Simulation summary

CoZr$_{2}$Si$_{2}$ (space group C2/m), neutral V$_{Zr}$, Wyckoff position 4i (0.0, 0, 0.17), Zr-rich limit
functional: r²SCAN
unrelaxed formation energy: 4.28 eV
change of net moment: 0.3 μB

Bi$_{2}$Ca$_{6}$AsP (space group P2$_{1}$/c), O$_{As}$, optimal growth conditions for forming the defect
functional: r2SCAN+rVV10 with HSE06 band edges
formation energy with Fermi level at valence band top (charge +1): 0.62 eV
formation energy with Fermi level at valence band top (charge 0): 1.98 eV

MgGeZn2SO3 (space group Pmm2)
functional: r2SCAN+rVV10
formation energy: -1.48 eV/atom

ZrPdAl (space group Cmcm)
functional: r²SCAN
width of hyperbolic range: 0.00 eV
mean interband ε2 from 800 to 2500 nm: 34

BiSbSTeSe (space group Cm)
functional: PET-OMat-S+D3(BJ) (machine-learned potential)
volume: 28.4 Å³/atom

VSc$_{4}$Cs$_{7}$S$_{12}$ (space group P3m1)
functional: HSE06
volume: 29.4 Å³/atom

Hf2O(PO4)2 (space group Cmce), holes
functional: HSE06 + SOC
highest power factor over relaxation time (300 K): 8.7 ×10¹⁰ W/(m K² s)
highest power factor over relaxation time (600 K): 16 ×10¹⁰ W/(m K² s)
highest power factor over relaxation time (900 K): 20 ×10¹⁰ W/(m K² s)

V$_{2}$SrO$_{6}$ (space group C2/m)
functional: HSE06
calculated band gap: 4.57 eV

YbRbI$_{3}$ (space group Pnma)
functional: r2SCAN+rVV10
remark: without LO-TO splitting
highest zone-center phonon: 129 cm-1

Ba4IrCuZn2 (space group P-6m2)
functional: r2SCAN+rVV10
shear modulus: 5.9 GPa
Young's modulus: 16.1 GPa
Poisson ratio: 0.36
density: 5.34 g/cm³
hydrostatic bulk modulus: 17.8 GPa
universal anisotropy index: 4.2

Dy1 Ge2 Rh2 (space group I4/mmm, tetragonal), (001) surface plane, top layer a half layer of Dy, then Ge
functional: r²SCAN
work function: 2.72 eV

CsZnBi (space group Cmcm)
functional: r²SCAN
density: 4.95 g/cm³
energy above competing phases: 118 meV/atom
cohesive energy: 1.75 eV/atom

CsCl-type PrCd (110) on a CaFe2O4-type SrY$_{2}$O$_{4}$ (101) substrate
functional: r2SCAN+rVV10
shortest distance across: 2.28 Å
interface dipole: 0.919 eV

Sc2InAlC (space group P4/mmm)
functional: r²SCAN
electrons per atom (filled shells, Sc 3d): 1.8
band centre from the Fermi level (filled shells, Sc 3d): -2.32 eV
electrons per atom (filled shells, In 5s): 1.2
band centre from the Fermi level (filled shells, In 5s): -5.98 eV
electrons per atom (filled shells, In 5p): 2.6
band centre from the Fermi level (filled shells, In 5p): -2.11 eV

PdMo (space group Pmma)
functional: HSE06
lowest optical phonon at the zone centre (negative if imaginary): 85.14 cm⁻¹

Al$_{2}$In$_{4}$PAs$_{5}$ (space group P3m1)
functional: PBEsol
electron effective mass: 0.03 m_e